crystal; space group; functional; result
Cu2SrS2; I4/mmm, #139; r2SCAN meta-GGA; "volume of the unit cell 178.0 Å³; number of formula units Z 2; volume per atom 17.80 Å³"
Pb2Cl5F; I4mm, #107; PET-MAD-S 1.6 (machine-learned potential); volume of the unit cell (Z = 2) 567.9 Å³
AuCaAs; Cmcm, #63; PBEsol0; volume of the unit cell (Z = 4) 260.4 Å³
Pt3Ir2; R-3m, #166; TM; "volume of the unit cell (hexagonal axes, Z = 3) 219.9 Å³; volume per atom 14.66 Å³"
AlAu2Y; Fm-3m, #225; MS-PBEl; "volume of the unit cell (Z = 4) 311.5 Å³; volume per atom 19.47 Å³"
LaPr3Co8As8; P4/mmm; r2SCAN meta-GGA; "volume of the unit cell 338.0 Å³; number of atoms in the cell 20"
GaSrH; R-3m, #166; r2SCAN meta-GGA; volume of the unit cell (hexagonal axes, 18 atoms) 385.6 Å³
Hf2Si3C5; Imm2, #44; DFT (PBEsol); volume of the unit cell (20 atoms) 222.6 Å³
Cd2ZnMg3S4Se2; P1, #1; DFT (PBEsol); "volume of the unit cell 283.9 Å³; number of atoms in the cell 12"
CaCO3; R32, #155; DFT (PBE); volume of the unit cell (hexagonal axes, Z = 3) 192.4 Å³
PtCsFrH2; P4/mmm, #123; SCAN+rVV10; "volume of the unit cell (10 atoms) 258.3 Å³; volume per atom 25.83 Å³"
ZnGa2HfN4; P3m1; HSE06 hybrid DFT; "volume of the unit cell 94.00 Å³; number of atoms in the cell 8"
VRb2O3; Cmcm, #63; r²SCAN+U; "volume of the unit cell (Z = 4) 408.7 Å³; volume per atom 17.03 Å³"
Ta3Si; Pm-3m, #221; r2SCAN meta-GGA; "volume of the unit cell (Z = 1) 66.88 Å³; volume per atom 16.72 Å³"
RhHfY; P4/nmm, #129; r²SCAN+rVV10; volume of the unit cell (6 atoms) 136.3 Å³
Hg2TeS; R-3m, #166; DFT (PBE); "volume of the unit cell (hexagonal axes) 303.8 Å³; number of formula units Z 3; volume per atom 25.32 Å³"